Calculated properties

formula; space group; system; functional; remark; result; experimental value
2H-SiC; -; P substitutional on C (P_C); DD-RSH-CAM; further charges may be stable; "trap level Et − Ev (+/0) 3.39 eV; trap depth Ec − Et (+/0) 0.05 eV"; "SiC (4H, P63mc): defect level below the conduction band 53 meV (for P, donor, dopant activation energy, ion-implanted); SiC (6H, P63mc): defect level below the conduction band 110 meV, or 0.11 eV (for P, donor, cubic site)"
silver cadmium aluminum telluride AgCdAlTe3; Cm, No. 8; Te vacancy defect (Vac_Te), 2a (0.5, 0, 0.26); r2SCAN+rVV10 with HSE06 band edges; -; "trap level Et − Ev (0/−) 0.76 eV; trap depth Ec − Et (0/−) 0.56 eV; trap level Et − Ev (−/2−) 1.21 eV; trap depth Ec − Et (−/2−) 0.11 eV"; -
Bi2GeO5; Cmc21; interstitial O; r2SCAN with HSE06 band edges; further charges may be stable; "trap level Et − Ev (2+/0) 0.74 eV; trap depth Ec − Et (2+/0) 3.02 eV; trap level Et − Ev (0/2−) 1.32 eV; trap depth Ec − Et (0/2−) 2.44 eV"; -
barium tin telluride Ba5SnTe6; C2/m, No. 12; Te vacancy defect (Vac_Te), Wyckoff site 4i, x = 0.26, y = 0, z = 0.74; HSE06; further charges may be stable; "trap level Et − Ev (2+/+) 1.66 eV; trap depth Ec − Et (2+/+) 0.63 eV; trap level Et − Ev (+/0) 1.86 eV; trap depth Ec − Et (+/0) 0.44 eV"; -